crystal; symmetry; system; functional; remark; result
rhodium silicide on zinc selenide (001); -; -; r²SCAN with HSE06 band edges; "this method failed a lab check: a barrier's change between two contacts on one III–V crystal; this method failed a lab check: a barrier's change between two nitrides or other such compounds on Si or Ge"; "n-SBH 1.20 eV; p-SBH 1.09 eV"
Mn₂FeGa; F4̄3m; -; PET-OMat-S (machine-learned potential); -; "polycrystalline shear modulus in the Voigt-Reuss-Hill approximation 76.09 GPa; isotropic Young's modulus in the Voigt–Reuss–Hill (VRH) scheme 199.4 GPa; elastic stiffness constant C11 224.0 GPa; elastic stiffness constant C12 150.8 GPa; elastic stiffness constant C44 123.7 GPa; Hill-averaged Poisson ratio 0.310"
Mg₆MnN₅; P6₃/mcm; -; hybrid DFT (HSE06); -; calculated min. direct gap 2.79 eV
C₁₄H₁₇N₃O₄S; P1̄; -; r²SCAN+rVV10; -; "number of 2p electrons per carbon atom in filled states 2.6; normalized first moment of the occupied C 2p projected density of states about the VBM -5.56 eV; number of 1s electrons per hydrogen atom in filled states 0.6; normalized first moment of the occupied H 1s projected density of states about the VBM -5.99 eV; number of 2p electrons per oxygen atom in filled states 4.3; normalized first moment of the occupied O 2p projected density of states about the VBM -4.51 eV"
Na2Sc4S5; P-3m1; -; r²SCAN+rVV10; -; "shear modulus of elasticity 19 GPa; Young's modulus 51 GPa"
Sc₅CoIn₄; P4/mmm; -; DFT (r2SCAN); -; "CIE L* 75; CIELAB a* -1; b* -3; CIELAB chroma C* 3"
Ti4Rh5Zn; P4/mmm; -; DFT (r2SCAN); -; cell volume per atom 14.5 Å³/atom
CuAlGeTe₄; I4̄; -; r²SCAN+rVV10; -; "number of 3d electrons per copper atom in filled states 9.8; normalized first moment of the occupied Cu 3d projected density of states about the VBM -2.17 eV; number of 3p electrons per aluminum atom in filled states 1.9; number of 4s electrons per germanium atom in filled states 1.5; normalized first moment of the occupied Ge 4s projected density of states about the VBM -9.47 eV; number of 4p electrons per germanium atom in filled states 2.5"
MnRhPdPt; Pmmm; -; DFT (r2SCAN); -; "average QTAIM atomic volume of Mn 10.0 Å³; average QTAIM atomic volume of Rh 15.3 Å³; average QTAIM atomic volume of Pd 14.9 Å³; average QTAIM atomic volume of Pt 17.7 Å³"
RbOH·H₂O; Cmc2₁; Ca incorporated on the Rb sublattice (Ca_Rb); hybrid DFT (HSE06); -; (+/0) charge transition level below the CBM 0.15 eV
AuGaI₂Br₂; P1; -; hybrid DFT (HSE06); -; "calculated min. direct gap 3.44 eV; calculated band gap with SOC 3.26 eV; calculated lowest direct bandgap including spin-orbit interaction 3.39 eV"
AgCuPtS2; Pmm2; -; r²SCAN+rVV10; -; E_form -0.29 eV per atom
MgZn₅S₄Se₂; P3m1; at 2 GPa; AK13; -; directionally averaged hole effective mass (harmonic mean) 0.599 m_0
ordered NaAgGe₀.₅Sn₀.₅; P6̄m2; -; PBEsol+SOC; -; cell volume per atom 20.3 Å³/atom
Cs3NaIrO6; R-3c; -; r²SCAN shifted to the HSE06 gap; -; "refractive index for 589 nm light polarised normal to the c axis 2.50; refractive index along the c axis at 589 nm 1.14"
tungsten oxytetrafluoride; I4; F on the O site (F_O); r²SCAN+rVV10 with HSE06 band edges; "further charges may be stable; Its formation energy is below zero at every Fermi level, so either the crystal takes up this defect in bulk, or a competing phase that would limit it isn't listed"; "E_ZPL (hole capture, initial charge 0) 3.46 eV; relaxation energy for hole capture in charge state 0 0.75 eV; avg. phonon energy (h⁺ capture at q = 0) 88 meV; S (Huang–Rhys, lower bound) for h⁺ capture at q = 0 8.6; classical NMP hole-capture barrier (initial charge state 0) 2.44 eV; PL band maximum ħω_max for radiative capture of a VBM hole in charge state 0 2.71 eV"